| crystal | symmetry | system | theory | electronic permittivity, as AMSET was given it |
|---|---|---|---|---|
| Ag$_{2}$MgGeSe$_{4}$ | I$\bar{4}$2m, no. 121 | temperature: 900, bands: hse06, carriers: holes, doping: 19 | perturbation theory (r²SCAN) | 7.4 |